formula, space group, method, energy above hull [meV/atom], cohesive energy [eV/atom], states at Fermi level [per eV per atom], unenhanced Sommerfeld coefficient [mJ/(mol K²)], density [g/cm³], formation energy with spin-orbit coupling [eV/atom]
Ta2V4C3As3, C2/c, DFT (r2SCAN), 30, 6.13, 0.46, 13.1, 9.02, -0.628